Calculated properties

r²SCAN+U+rVV10 run on cubic Cs2CrBr6 in Fm-3m finished: states at the Fermi level = 1.05 per eV per atom
r2SCAN run on trigonal La9Rh4Ir2 in P-3c1 finished: states at the Fermi level = 0.48 per eV per atom
r2SCAN run on orthorhombic NiCu14Au in Amm2 finished: states at the Fermi level = 0.33 per eV per atom
r2SCAN run on monoclinic Mg2Zn2Al3 in C2/m finished: states at the Fermi level = 0.33 per eV per atom
r2SCAN run on Ta3Nb4Ru in P4/mmm finished: states at the Fermi level = 0.92 per eV per atom
r²SCAN+rVV10 run on orthorhombic Ac3SiSe2 in Immm finished: states at the Fermi level = 0.31 per eV per atom
r2SCAN run on tetragonal Sr2Pd4Sn3Si in P-4m2 finished: states at the Fermi level = 0.45 per eV per atom
r2SCAN run on Ti3NbGa2C2 in P3m1 finished: states at the Fermi level = 0.35 per eV per atom
r2SCAN run on monoclinic MgCo3P2 in C2/m finished: states at the Fermi level = 0.43 per eV per atom
r2SCAN run on SrCa4Rh in Immm finished: states at the Fermi level = 0.77 per eV per atom
r2SCAN run on LaNiGeSi2 in I4mm finished: states at the Fermi level = 0.21 per eV per atom
r2SCAN run on tetragonal Sc2ZrPt2 in P4/mbm finished: states at the Fermi level = 0.88 per eV per atom
r2SCAN run on tetragonal MnNi7As2 in I4/mmm finished: states at the Fermi level = 0.62 per eV per atom
r2SCAN run on hexagonal ScCuGa in P-6m2 finished: states at the Fermi level = 0.45 per eV per atom
r2SCAN run on Sc3Ir3Ge2Si in P-62m finished: states at the Fermi level = 0.25 per eV per atom
r²SCAN+rVV10 run on tetragonal Yb3SbIBr2 in P4/mmm finished: states at the Fermi level = 0.10 per eV per atom
r2SCAN run on orthorhombic ZrRuGe2 in Pbam finished: states at the Fermi level = 0.40 per eV per atom
r²SCAN+rVV10 run on GaZr4Se8 in R-3m finished: states at the Fermi level = 0.33 per eV per atom
r2SCAN run on tetragonal VPd2Au2 in I4/mmm finished: states at the Fermi level = 0.71 per eV per atom
r2SCAN run on monoclinic TiTa2W8 in C2/m finished: states at the Fermi level = 0.49 per eV per atom
r2SCAN run on tetragonal ZrNb2Pd9 in I4/mmm finished: states at the Fermi level = 0.36 per eV per atom
r2SCAN run on cubic ZrCd3 in Pm-3m finished: states at the Fermi level = 0.73 per eV per atom
r2SCAN run on orthorhombic SrFePdAl5 in Imm2 finished: states at the Fermi level = 0.34 per eV per atom
r2SCAN run on tetragonal BaSr2Au4 in I-42d finished: states at the Fermi level = 0.40 per eV per atom
r2SCAN run on tetragonal PdAuZn6 in P4/mmm finished: states at the Fermi level = 0.22 per eV per atom
r2SCAN run on orthorhombic Ca3ZnAl in Cmcm finished: states at the Fermi level = 0.58 per eV per atom
r2SCAN run on orthorhombic Y6IrZn5 in Cmmm finished: states at the Fermi level = 0.61 per eV per atom
r2SCAN run on Pr3Os4Ge13 in Pm-3n finished: states at the Fermi level = 0.43 per eV per atom
r2SCAN run on monoclinic Tm5Ru2 in C2/c finished: states at the Fermi level = 0.68 per eV per atom
r2SCAN run on orthorhombic YbMgPd in Pnma finished: states at the Fermi level = 0.72 per eV per atom
r2SCAN run on tetragonal Sm2Ru5Ga9 in I4/mmm finished: states at the Fermi level = 0.20 per eV per atom
r2SCAN run on TiCr2Si6 in C222 finished: states at the Fermi level = 0.25 per eV per atom